Simulation summary

Bi4O7 in P-1, No. 2; DFT-r2SCAN; vibrational entropy (50 K) 41 J/(mol K); vibrational entropy (100 K) 107 J/(mol K); vibrational entropy (200 K) 220 J/(mol K); vibrational entropy (298 K) 307 J/(mol K); vibrational entropy (600 K) 482 J/(mol K); vibrational entropy (1000 K) 617 J/(mol K)
Ni3Ti-type Pd3Ti; DFT-r2SCAN; vibrational entropy (50 K) 11.2 J/(mol K); vibrational entropy (100 K) 44.0 J/(mol K); vibrational entropy (200 K) 99.2 J/(mol K); vibrational entropy (298 K) 136.0 J/(mol K); vibrational entropy (600 K) 204.0 J/(mol K); vibrational entropy (1000 K) 254.4 J/(mol K)
Mg3CdO4 in Pmmm; DFT-r2SCAN; vibrational entropy (50 K) 4.8 J/(mol K); vibrational entropy (100 K) 26.4 J/(mol K); vibrational entropy (200 K) 88.8 J/(mol K); vibrational entropy (298 K) 145.6 J/(mol K); vibrational entropy (600 K) 268.8 J/(mol K); vibrational entropy (1000 K) 367.2 J/(mol K)
PrInO3 in Pnma; DFT-r2SCAN; vibrational entropy (50 K) 9.0 J/(mol K); vibrational entropy (100 K) 32.0 J/(mol K); vibrational entropy (200 K) 79.0 J/(mol K); vibrational entropy (298 K) 116.5 J/(mol K); vibrational entropy (600 K) 195.0 J/(mol K); vibrational entropy (1000 K) 256.5 J/(mol K)
WLuO4Cl in P-1, No. 2; DFT-r2SCAN; vibrational entropy (50 K) 18.9 J/(mol K); vibrational entropy (100 K) 57.4 J/(mol K); vibrational entropy (200 K) 126.0 J/(mol K); vibrational entropy (298 K) 177.1 J/(mol K); vibrational entropy (600 K) 282.1 J/(mol K); vibrational entropy (1000 K) 366.8 J/(mol K)
Na2TiSi4O11·2H2O in P4212, No. 90; DFT-r2SCAN; vibrational entropy (50 K) 34 J/(mol K); vibrational entropy (100 K) 106 J/(mol K); vibrational entropy (200 K) 257 J/(mol K); vibrational entropy (298 K) 389 J/(mol K); vibrational entropy (600 K) 689 J/(mol K); vibrational entropy (1000 K) 950 J/(mol K)
InCa3N3 in Cmcm, No. 63; DFT-r2SCAN; vibrational entropy (50 K) 9.8 J/(mol K); vibrational entropy (100 K) 41.3 J/(mol K); vibrational entropy (200 K) 109.2 J/(mol K); vibrational entropy (298 K) 163.8 J/(mol K); vibrational entropy (600 K) 275.1 J/(mol K); vibrational entropy (1000 K) 361.2 J/(mol K)
C6H12MnN8O4 in P-1, No. 2; r2SCAN+rVV10; vibrational entropy (50 K) 40 J/(mol K); vibrational entropy (100 K) 118 J/(mol K); vibrational entropy (200 K) 260 J/(mol K); vibrational entropy (298 K) 381 J/(mol K); vibrational entropy (600 K) 682 J/(mol K); vibrational entropy (1000 K) 970 J/(mol K)
alpha-zinc orthovanadate (Zn3V2O8); DFT-r2SCAN; vibrational entropy (50 K) 14 J/(mol K); vibrational entropy (100 K) 61 J/(mol K); vibrational entropy (200 K) 166 J/(mol K); vibrational entropy (298 K) 255 J/(mol K); vibrational entropy (600 K) 447 J/(mol K); vibrational entropy (1000 K) 604 J/(mol K)
Nb3Sb2Te5 in I-43m, No. 217; DFT-r2SCAN; vibrational entropy (50 K) 32 J/(mol K); vibrational entropy (100 K) 117 J/(mol K); vibrational entropy (200 K) 256 J/(mol K); vibrational entropy (298 K) 348 J/(mol K); vibrational entropy (600 K) 518 J/(mol K); vibrational entropy (1000 K) 644 J/(mol K)
Bi3AsTe6 in R3m, No. 160; r2SCAN+rVV10; vibrational entropy (50 K) 109 J/(mol K); vibrational entropy (100 K) 240 J/(mol K); vibrational entropy (200 K) 401 J/(mol K); vibrational entropy (298 K) 498 J/(mol K); vibrational entropy (600 K) 671 J/(mol K); vibrational entropy (1000 K) 798 J/(mol K)
C18H14CuN8 in P-1; r2SCAN+rVV10; vibrational entropy (50 K) 74 J/(mol K); vibrational entropy (100 K) 184 J/(mol K); vibrational entropy (200 K) 365 J/(mol K); vibrational entropy (298 K) 517 J/(mol K); vibrational entropy (600 K) 894 J/(mol K); vibrational entropy (1000 K) 1275 J/(mol K)
Mn6Si2B in P-62m; DFT-r2SCAN; vibrational entropy (50 K) 7.2 J/(mol K); vibrational entropy (100 K) 42.3 J/(mol K); vibrational entropy (200 K) 130.5 J/(mol K); vibrational entropy (298 K) 202.5 J/(mol K); vibrational entropy (600 K) 347.4 J/(mol K); vibrational entropy (1000 K) 459.0 J/(mol K)
Ta4Co2N in Fd-3m; DFT-r2SCAN; vibrational entropy (50 K) 16.1 J/(mol K); vibrational entropy (100 K) 64.4 J/(mol K); vibrational entropy (200 K) 148.4 J/(mol K); vibrational entropy (298 K) 207.9 J/(mol K); vibrational entropy (600 K) 322.0 J/(mol K); vibrational entropy (1000 K) 409.5 J/(mol K)
GePN3 in P21; DFT-r2SCAN; vibrational entropy (50 K) 2.0 J/(mol K); vibrational entropy (100 K) 11.0 J/(mol K); vibrational entropy (200 K) 36.5 J/(mol K); vibrational entropy (298 K) 62.0 J/(mol K); vibrational entropy (600 K) 125.0 J/(mol K); vibrational entropy (1000 K) 181.5 J/(mol K)
CuNiAuO4 in Imma; r2SCAN+U; vibrational entropy (50 K) 9.8 J/(mol K); vibrational entropy (100 K) 37.8 J/(mol K); vibrational entropy (200 K) 98.0 J/(mol K); vibrational entropy (298 K) 149.8 J/(mol K); vibrational entropy (600 K) 259.0 J/(mol K); vibrational entropy (1000 K) 345.1 J/(mol K)
RhZnF6 in R-3, No. 148; DFT-r2SCAN; vibrational entropy (50 K) 15.2 J/(mol K); vibrational entropy (100 K) 52.8 J/(mol K); vibrational entropy (200 K) 130.4 J/(mol K); vibrational entropy (298 K) 192.0 J/(mol K); vibrational entropy (600 K) 318.4 J/(mol K); vibrational entropy (1000 K) 416.8 J/(mol K)
L10 GaTi; DFT-r2SCAN; vibrational entropy (50 K) 3.2 J/(mol K); vibrational entropy (100 K) 15.6 J/(mol K); vibrational entropy (200 K) 40.2 J/(mol K); vibrational entropy (298 K) 57.8 J/(mol K); vibrational entropy (600 K) 91.4 J/(mol K); vibrational entropy (1000 K) 116.4 J/(mol K)
SrMgCoF6 in P-31c; r2SCAN+U; vibrational entropy (50 K) 18.0 J/(mol K); vibrational entropy (100 K) 62.1 J/(mol K); vibrational entropy (200 K) 151.2 J/(mol K); vibrational entropy (298 K) 222.3 J/(mol K); vibrational entropy (600 K) 366.3 J/(mol K); vibrational entropy (1000 K) 478.8 J/(mol K)
GaAl(PO4)2 in C2; DFT-r2SCAN; vibrational entropy (50 K) 20 J/(mol K); vibrational entropy (100 K) 58 J/(mol K); vibrational entropy (200 K) 132 J/(mol K); vibrational entropy (298 K) 197 J/(mol K); vibrational entropy (600 K) 352 J/(mol K); vibrational entropy (1000 K) 488 J/(mol K)
Rb2AgCl3 in Pnma; r2SCAN+rVV10; vibrational entropy (50 K) 54.0 J/(mol K); vibrational entropy (100 K) 124.2 J/(mol K); vibrational entropy (200 K) 216.0 J/(mol K); vibrational entropy (298 K) 273.0 J/(mol K); vibrational entropy (600 K) 376.2 J/(mol K); vibrational entropy (1000 K) 452.4 J/(mol K)
ZrSmF7 in P21/c, No. 14; DFT-r2SCAN; vibrational entropy (50 K) 21.6 J/(mol K); vibrational entropy (100 K) 72.9 J/(mol K); vibrational entropy (200 K) 168.3 J/(mol K); vibrational entropy (298 K) 240.3 J/(mol K); vibrational entropy (600 K) 383.4 J/(mol K); vibrational entropy (1000 K) 495.0 J/(mol K)
BaIn2P2 in P63/mmc; r2SCAN+rVV10; vibrational entropy (50 K) 25.5 J/(mol K); vibrational entropy (100 K) 68.5 J/(mol K); vibrational entropy (200 K) 135.0 J/(mol K); vibrational entropy (298 K) 180.5 J/(mol K); vibrational entropy (600 K) 264.5 J/(mol K); vibrational entropy (1000 K) 327.5 J/(mol K)
Ba2CaAl2P4 in C2/m; r2SCAN+rVV10; vibrational entropy (50 K) 27.9 J/(mol K); vibrational entropy (100 K) 85.5 J/(mol K); vibrational entropy (200 K) 190.8 J/(mol K); vibrational entropy (298 K) 268.2 J/(mol K); vibrational entropy (600 K) 416.7 J/(mol K); vibrational entropy (1000 K) 529.2 J/(mol K)
FrK4F5 in C2/m; DFT-r2SCAN; vibrational entropy (50 K) 47 J/(mol K); vibrational entropy (100 K) 138 J/(mol K); vibrational entropy (200 K) 279 J/(mol K); vibrational entropy (298 K) 371 J/(mol K); vibrational entropy (600 K) 542 J/(mol K); vibrational entropy (1000 K) 668 J/(mol K)
GdLiO2 in Pnma, No. 62; DFT-r2SCAN; vibrational entropy (50 K) 6.0 J/(mol K); vibrational entropy (100 K) 20.4 J/(mol K); vibrational entropy (200 K) 54.0 J/(mol K); vibrational entropy (298 K) 82.8 J/(mol K); vibrational entropy (600 K) 144.4 J/(mol K); vibrational entropy (1000 K) 193.2 J/(mol K)
NaSmS2 in R-3m; DFT-r2SCAN; vibrational entropy (50 K) 12.4 J/(mol K); vibrational entropy (100 K) 42.0 J/(mol K); vibrational entropy (200 K) 94.4 J/(mol K); vibrational entropy (298 K) 130.4 J/(mol K); vibrational entropy (600 K) 197.6 J/(mol K); vibrational entropy (1000 K) 248.4 J/(mol K)
delafossite copper aluminum oxide (CuAlO2) in R-3m, No. 166; DFT-r2SCAN; vibrational entropy (50 K) 3.6 J/(mol K); vibrational entropy (100 K) 14.8 J/(mol K); vibrational entropy (200 K) 40.0 J/(mol K); vibrational entropy (298 K) 64.4 J/(mol K); vibrational entropy (600 K) 121.6 J/(mol K); vibrational entropy (1000 K) 169.2 J/(mol K); vs observed: standard entropy = 16 cal/(mol K) (298 K)
GeSi64 in P-43m, No. 215; DFT-r2SCAN; vibrational entropy (50 K) 65 J/(mol K); vibrational entropy (100 K) 286 J/(mol K); vibrational entropy (200 K) 819 J/(mol K); vibrational entropy (298 K) 1287 J/(mol K); vibrational entropy (600 K) 2294 J/(mol K); vibrational entropy (1000 K) 3088 J/(mol K)
VW3Se8 in P-6m2; r2SCAN+rVV10; vibrational entropy (50 K) 32 J/(mol K); vibrational entropy (100 K) 112 J/(mol K); vibrational entropy (200 K) 260 J/(mol K); vibrational entropy (298 K) 366 J/(mol K); vibrational entropy (600 K) 566 J/(mol K); vibrational entropy (1000 K) 718 J/(mol K)
C2H6AlBr3Te in Pbcm, No. 57; r2SCAN+rVV10; vibrational entropy (50 K) 65 J/(mol K); vibrational entropy (100 K) 136 J/(mol K); vibrational entropy (200 K) 235 J/(mol K); vibrational entropy (298 K) 306 J/(mol K); vibrational entropy (600 K) 451 J/(mol K); vibrational entropy (1000 K) 578 J/(mol K)
VCaNaO4 in Cmcm, No. 63; DFT-r2SCAN; vibrational entropy (50 K) 11.2 J/(mol K); vibrational entropy (100 K) 41.3 J/(mol K); vibrational entropy (200 K) 102.2 J/(mol K); vibrational entropy (298 K) 151.2 J/(mol K); vibrational entropy (600 K) 255.5 J/(mol K); vibrational entropy (1000 K) 340.2 J/(mol K)